Calculated properties

DFT-r2SCAN run on F_i at the In0.5Ga0.5P/GaAs(001) heterointerface, 1.56×10¹⁴ per cm² finished: energy of an interstitial in bulk GaAs relative to the main interface site = 0.30 eV, ΔE (main interface site → interfacial interstitial site) = 0.00 eV, energy of an interstitial in bulk In0.5Ga0.5P relative to the main interface site = 0.24 eV
DFT-HSE06 run on P incorporated on Ge or Si sites at the SiO2/Si0.5Ge0.5(001) heterojunction interface, 1.62×10¹⁴ per cm² (remark: energies inside the oxide are probably several eV too high; an idealized interface; this method failed its lab check) finished: relative energy (Ge site in bulk-like Si0.5Ge0.5 vs. main interface site) = 0.25 eV, site energy when replacing germanium in the second atomic layer of Si0.5Ge0.5, with the main interface site taken as zero = 0.00 eV, relative energy (Si site in bulk-like SiO2 vs. main interface site) = 4.49 eV
DFT-r2SCAN run on TiSi(001)/Si(111) junction with Pt replacing Ti at the interface, 1.95×10¹⁴ per cm² (remark: another sort of site lies lower; the contact is strongly strained; an idealized interface; this method failed its lab check) finished: relative energy E_rel on an interior Si lattice site (main interface site taken as zero) = 0.43 eV, energy difference ΔE (substitutional site in the 2nd Si atomic plane minus main interfacial site) = -0.49 eV, relative energy when substituting for Si in the first Si atomic layer (main interface site = 0) = -0.50 eV, site energy when replacing titanium in the second atomic layer of TiSi, with the main interface site taken as zero = 0.25 eV, ΔE vs. main interface site (Ti site, TiSi atomic layer 1) = 0.00 eV, energy on the Ti site in the third TiSi atomic layer relative to the main interface site = 0.20 eV
DFT-r2SCAN run on Si_In substitutional defect at the interface between Au(001) and InP(001), 1.43×10¹⁴ per cm² (remark: a nearly equal site gives another shift; an idealized interface; this method failed its lab check on Si and Ge) finished: relative energy (In site in bulk-like InP vs. main interface site) = 0.65 eV, energy for In-site substitution in the seventh InP atomic plane with respect to the main interfacial site = 0.50 eV, energy on the In site in the third InP atomic layer relative to the main interface site = 0.00 eV, ΔE vs. main interface site (In site, InP atomic layer 1) = 0.09 eV
DFT-HSE06 run on Cu as an interstitial at the interface of GaAs on Ge(001), 1.55×10¹⁴ per cm² (remark: another sort of site lies lower) finished: energy of the interstitial configuration in the interior of germanium, measured from the primary interface site = 0.09 eV, ΔE (main interface site → interfacial interstitial site) = 0.00 eV, relative energy when substituting for Ge in the first Ge atomic layer (main interface site = 0) = -0.31 eV, energy of an interstitial in bulk GaAs relative to the main interface site = 0.33 eV
DFT-r2SCAN run on substitutional In on the Ge site at the GeO2/Ge(001) interface, 1.55×10¹⁴ per cm² (remark: a nearly equal site gives another shift; energies inside the insulator are largely the cost of charging the slab; a lone dopant may differ; an idealized interface; this method failed its lab check) finished: relative energy E_rel on an interior Ge lattice site (main interface site taken as zero) = 0.17 eV, energy at the substitutional site in the sixth Ge atomic layer relative to the main interface site = 0.10 eV, ΔE (substituting for Ge in Ge atomic layer 3, relative to the main interface site) = 0.05 eV, energy difference ΔE (substitutional site in the 2nd Ge atomic plane minus main interfacial site) = 0.00 eV, relative energy when substituting for Ge in the first Ge atomic layer (main interface site = 0) = 0.03 eV, energy of an interstitial in bulk GeO2 relative to the main interface site = 0.28 eV
DFT-r2SCAN run on substitutional Zn on the Al, Ga or In site at the In0.5Al0.5P/In0.5Ga0.5P(001) heterointerface, 1.55×10¹⁴ per cm² finished: relative energy (In site in bulk-like In0.5Ga0.5P vs. main interface site) = 0.01 eV, relative energy (Ga site in bulk-like In0.5Ga0.5P vs. main interface site) = -0.03 eV, E(Ga site, 8th atomic layer of In0.5Ga0.5P) − E(main interface site) = -0.03 eV, relative energy E_rel at the indium site in the 4th atomic plane of In0.5Ga0.5P (main interface site as reference) = 0.05 eV, relative energy E_rel at the gallium site in the 4th atomic plane of In0.5Ga0.5P (main interface site as reference) = 0.00 eV, site energy when replacing indium in the second atomic layer of In0.5Ga0.5P, with the main interface site taken as zero = 0.09 eV
DFT-HSE06 run on substitutional Sb on the As site at the TiN(001)/In0.5Ga0.5As(001) interface, 1.44×10¹⁴ per cm² (remark: an idealized interface; the same calculation in r2SCAN failed its lab check on Si and Ge) finished: relative energy (As site in bulk-like In0.5Ga0.5As vs. main interface site) = 0.37 eV, energy on the As site in the third In0.5Ga0.5As atomic layer relative to the main interface site = 0.07 eV, ΔE vs. main interface site (As site, In0.5Ga0.5As atomic layer 1) = 0.00 eV
DFT-r2SCAN run on substitutional C at the SiO2/Si(001) interface, Si site, dimer model, 1.69×10¹⁴ per cm² (remark: energies inside the oxide are probably several eV too high; an idealized interface; this method failed its lab check) finished: energy of an interstitial in bulk SiO2 relative to the main interface site = 3.74 eV
DFT-HSE06 run on Mg in place of Ga at the interface of TiN(111) on GaN(10-10), 3.03×10¹⁴ per cm² (remark: a lone dopant may differ; an idealized interface; the same calculation in r2SCAN failed its lab check on Si and Ge) finished: relative energy (Ga site in bulk-like GaN vs. main interface site) = 2.16 eV, energy on the Ga site in the third GaN atomic layer relative to the main interface site = 1.09 eV, ΔE vs. main interface site (Ga site, GaN atomic layer 1) = 0.00 eV, site energy when replacing titanium in the second atomic layer of TiN, with the main interface site taken as zero = -0.06 eV
DFT-r2SCAN run on C in place of Ge at the interface of NiGe(101) on Ge(111), 1.79×10¹⁴ per cm² (remark: another sort of site lies lower; a lone dopant may differ; an idealized interface; this method failed its lab check) finished: ΔE (main interface site → interfacial interstitial site) = -0.31 eV, relative energy (Ge site in bulk-like NiGe vs. main interface site) = 0.69 eV
DFT-r2SCAN run on Si0.5Ge0.5/Si(110) heterostructure with an interfacial Ge or Si atom replaced by Al, 1.19×10¹⁴ per cm² (remark: the alloy is an ordered stand-in) finished: relative energy E_rel on an interior Si lattice site (main interface site taken as zero) = 0.30 eV, energy on the substitutional site in the fifth atomic layer of Si relative to the main interface site = 0.30 eV, ΔE (substituting for Si in Si atomic layer 3, relative to the main interface site) = 0.27 eV, relative energy when substituting for Si in the first Si atomic layer (main interface site = 0) = 0.13 eV, ΔE vs. main interface site (Si site, Si0.5Ge0.5 atomic layer 1) = 0.10 eV, ΔE vs. main interface site (Ge site, Si0.5Ge0.5 atomic layer 1) = 0.05 eV
DFT-r2SCAN run on N substituting for Ge at the NiGe(001)/Ge(001) interface, 1.03×10¹⁴ per cm² (remark: another sort of site lies lower; the contact is strongly strained; an idealized interface; this method failed its lab check) finished: relative energy E_rel on an interior Ge lattice site (main interface site taken as zero) = 1.88 eV, relative energy (Ge site in the 7th atomic layer of Ge vs. main interface site) = 1.72 eV, ΔE (substituting for Ge in Ge atomic layer 3, relative to the main interface site) = 0.79 eV, energy difference ΔE (substitutional site in the 2nd Ge atomic plane minus main interfacial site) = 0.30 eV, relative energy when substituting for Ge in the first Ge atomic layer (main interface site = 0) = 0.00 eV, ΔE (main interface site → interfacial interstitial site) = -0.18 eV
DFT-HSE06 run on interstitial O at the Si/Si0.75Ge0.25(001) interface, 1.66×10¹⁴ per cm² (remark: the alloy is an ordered stand-in; a nearly equal site gives another shift) finished: energy of an interstitial in bulk Si0.75Ge0.25 relative to the main interface site = -0.01 eV, ΔE (main interface site → interfacial interstitial site) = 0.00 eV, energy of the interstitial configuration in the interior of silicon, measured from the primary interface site = 0.03 eV
DFT-r2SCAN run on Ge substituting for Ga at the Al(001)/GaAs(001) interface, As-terminated, 1.56×10¹⁴ per cm² (remark: an idealized interface; this method failed its lab check on Si and Ge) finished: relative energy (Ga site in bulk-like GaAs vs. main interface site) = 0.61 eV, energy change on moving the dopant from the main interface site to the Ga site in the sixth atomic layer on the GaAs side = 0.46 eV, relative energy E_rel at the gallium site in the 4th atomic plane of GaAs (main interface site as reference) = 0.27 eV, site energy when replacing gallium in the second atomic layer of GaAs, with the main interface site taken as zero = 0.00 eV